Calculated properties

- intermetallic NiSn₄(100) surface in P4/nbm, #125, 6.3 Å film: PBEsol+DMFT electronic specific heat coefficient 3.555 mJ/(mol K²)
- Hf₄InAsN₂ in P-6m2, #187: r2SCAN hull distance 79 meV/atom, crystal binding energy relative to isolated atoms 6.29 eV atom⁻¹, density of states at the Fermi level 0.32 per eV per atom, bare linear specific-heat coefficient γ_b 6.08 mJ/(mol K²), ρ 12.06 g/cm³, energy of formation including the spin-orbit interaction -1.256 eV atom⁻¹